First-principles data

At the DFT (r2SCAN) level, Sc₃Si₅ [Fdd2, orthorhombic] shows a plasma energy ħω_p of 3.2 eV, an rms electron speed at E_F of 0.45 ×10⁶ m/s, a total DOS at the Fermi level (both spins) of 0.34 per eV per atom, an electron–phonon coupling constant λ of 0.36, a transport electron-phonon coupling constant of 0.36 and a phonon energy at which the cumulative transport electron-phonon coupling reaches half its total of 25 meV.

At the DFT (r2SCAN) level, rock salt ScBi shows a plasma energy ħω_p of 2.5 eV, an rms electron speed at E_F of 0.65 ×10⁶ m/s, a total DOS at the Fermi level (both spins) of 0.15 per eV per atom, an electron–phonon coupling constant λ of 0.10, a transport electron-phonon coupling constant of 0.11 and a phonon energy at which the cumulative transport electron-phonon coupling reaches half its total of 23 meV.

At the DFT-PBEsol level, L21 Rh₂MnAl shows a spin-resolved plasma frequency ω_p (each spin) of 2.4 eV, a density of states at the Fermi level per spin of 0.29 per eV per atom, an electron–phonon coupling constant λ for each spin channel of 0.21 and a spin-resolved λ_tr (either spin channel) of 0.23.

According to DFT (r2SCAN), rock-salt ThC [Fm-3m] has a plasma energy ħω_p of 3.4 eV, an rms electron speed at E_F of 0.47 ×10⁶ m/s, a logarithmic average phonon frequency ω_log of 21 meV, an Allen–Dynes root-mean-square phonon frequency ω_2 of 28 meV, a product λ⟨ω²⟩ of electron-phonon coupling strength and mean-square phonon energy of 560 meV² and a phonon energy at which the cumulative electron-phonon coupling λ(ω) reaches half its total of 28 meV.

According to DFT (r2SCAN), ZrSi₂ [Pnma, orthorhombic] has a plasma energy ħω_p of 2.4 eV, an rms electron speed at E_F of 0.55 ×10⁶ m/s, a logarithmic average phonon frequency ω_log of 25 meV, an Allen–Dynes root-mean-square phonon frequency ω_2 of 30 meV, a product λ⟨ω²⟩ of electron-phonon coupling strength and mean-square phonon energy of 140 meV² and a phonon energy at which the cumulative electron-phonon coupling λ(ω) reaches half its total of 27 meV.

At the DFT (r2SCAN) level, Pr₃Zn₁₁ [Immm, orthorhombic] shows a plasma frequency along the a axis of 4.1 eV, a plasma energy ħω_p in the b direction of 2.7 eV and a ħω_p,c of 3.1 eV.

At the DFT (r2SCAN) level, BiIn₃Te₂ [I4/mmm, tetragonal] shows a plasma frequency along the a axis of 6.2 eV and a ħω_p,c of 4.4 eV.

At the DFT (r2SCAN) level, BaPt [P6₃/mmc, hexagonal] shows a plasma energy ħω_p of 2.3 eV, an rms electron speed at E_F of 0.53 ×10⁶ m/s, a logarithmic average phonon frequency ω_log of 7.4 meV, an Allen–Dynes root-mean-square phonon frequency ω_2 of 8.5 meV, a product λ⟨ω²⟩ of electron-phonon coupling strength and mean-square phonon energy of 9.1 meV² and a phonon energy at which the cumulative electron-phonon coupling λ(ω) reaches half its total of 7.4 meV.

According to DFT (r2SCAN), Ba₂Nb₅O₉ [P4/mmm, tetragonal] has a plasma energy ħω_p of 3.1 eV, an rms electron speed at E_F of 0.58 ×10⁶ m/s, a logarithmic average phonon frequency ω_log of 33 meV, an Allen–Dynes root-mean-square phonon frequency ω_2 of 42 meV, a product λ⟨ω²⟩ of electron-phonon coupling strength and mean-square phonon energy of 360 meV² and a phonon energy at which the cumulative electron-phonon coupling λ(ω) reaches half its total of 32 meV.

According to DFT (r2SCAN), LaIrSi [P2₁3, cubic] has a plasma energy ħω_p of 2.5 eV, an rms electron speed at E_F of 0.43 ×10⁶ m/s, a total DOS at the Fermi level (both spins) of 0.29 per eV per atom, an electron–phonon coupling constant λ of 0.33, a transport electron-phonon coupling constant of 0.32 and a phonon energy at which the cumulative transport electron-phonon coupling reaches half its total of 9.9 meV.

According to DFT (r2SCAN), SrGaGe [P6₃/mmc, hexagonal] has a plasma energy ħω_p of 2.9 eV, an rms electron speed at E_F of 0.48 ×10⁶ m/s, a logarithmic average phonon frequency ω_log of 11 meV, an Allen–Dynes root-mean-square phonon frequency ω_2 of 12 meV, a product λ⟨ω²⟩ of electron-phonon coupling strength and mean-square phonon energy of 110 meV² and a phonon energy at which the cumulative electron-phonon coupling λ(ω) reaches half its total of 9.3 meV.

At the DFT (r2SCAN) level, D88 Zr₅Si₃ shows a plasma energy ħω_p of 2.8 eV, an rms electron speed at E_F of 0.41 ×10⁶ m/s, a total DOS at the Fermi level (both spins) of 0.35 per eV per atom, an electron–phonon coupling constant λ of 0.26, a transport electron-phonon coupling constant of 0.27 and a phonon energy at which the cumulative transport electron-phonon coupling reaches half its total of 19 meV.